Calculated properties

| formula | symmetry | system | theory | remark | result |
|---|---|---|---|---|---|
| Ta₂Mn₃Fe | Cmcm | - | DFT (r2SCAN) | - | bulk modulus 172 GPa |
| Sr₄Fe₃ReO₁₂ | Im3̄m | - | hybrid DFT (HSE06) | - | sizes of the largest moments within atomic spheres (Fe) 3.95 μB |
| SrHgAs | P6̄m2 | on the lattice of SrAuAs | TM | - | density of states within about 0.2 eV of the Fermi level 0.532 states/eV per atom; mean Fermi velocity 5.451 10⁵ m/s |
| a-W₆₄Si₃₆ (at.%) | - | - | DFT (r2SCAN) | a learned potential made the glass; not converged | thermopower at 300 K -3.7 μV/K |
| SnZn₂Sb₂ | I4cm | (100) face, 4.2 Å film | DFT-PBEsol | - | mean distance to the nearest neighbour 2.611 Å; distance between the film's outermost nuclei 3.203 Å; shortest distance between two atoms 2.411 Å |
| Cr₂TiO₈ | C2/c | - | r2SCAN+rVV10 | - | energy above hull 92 meV/atom; cohesive energy 5.27 eV/atom; density 3.08 g/cm³ |
| MoNi₃ | Pmmn | - | DFT (r2SCAN) | - | mean on site force constant (Mo) 217 N/m; mean on site force constant (Ni) 159 N/m |
| LaNi2PN | Cmcm | - | DFT (r2SCAN) | - | interband ε2 (3 eV) 8.0; interband ε2 (5 eV) 6.6 |
| film of MoIr on AlP(001) | - | - | r2SCAN with HSE06 band edges | this method failed its lab check | electron barrier 0.80 eV; hole barrier 1.46 eV |
| Ba₂GeS₅ | Cm | - | r2SCAN+rVV10 | - | bulk over shear modulus 2.50; longitudinal sound speed 3.78 km/s; transverse sound speed 1.93 km/s; mean sound speed 2.16 km/s; Debye temperature 214 K; minimum lattice thermal conductivity 0.47 W/(m K) |
| Ca₅Ir₃O₁₂ | P6̄2m | - | DFT (r2SCAN) | - | states at the Fermi level 0.15 per eV per atom |
| CaRh₃Si₂ | Imma | - | DFT (r2SCAN) | - | reflectance (450 nm) 45 %; reflectance (550 nm) 51 %; reflectance (633 nm) 52 %; reflectance (650 nm) 54 % |